DFT results

DFT (PBE) predicts that LuMgRhSn [F-43m, no. 216] has an average volume per atom of 19 A^3/atom. RPBE gives a (201)-oriented surface of Zr<sub>2</sub>Pt<sub>2</sub>In [P4/mbm, no. 127] a DFT (RPBE) adsorption energy for C* of 2.21 eV. DFT (r2SCAN) gives tetragonal BH4K3Rb [P-4m2, #115] a ΔH<sub>f</sub> of -0.3 eV/atom. an independent-particle absorption spectrum (r2SCAN, shifted to HSE06's gap) predicts that Na<sub>2</sub>AgAs [Cmcm, no. 63] (remark: 0.30 eV above the gap) has an E(α = 1 μm⁻¹) of 1.55 eV.